DFT results

Crystal	Symmetry	Functional	Result
laitakarite (Bi4Se3)	-	rev-vdW-DF2	unit cell volume (hexagonal axes, 21 atoms) 644.7 Å³
Mg6Mo2O9	P-31m	r2SCAN+U	unit cell volume 172.9 Å³; number of atoms in the cell 17
ZrSi2-type hafnium digermanide	-	r2SCAN meta-GGA	volume of the conventional unit cell 212.6 Å³; number of atoms in the cell 12
chalcopyrite-type zinc tin antimonide	-	r2SCAN+rVV10	conventional cell volume (16 atoms) 497.0 Å³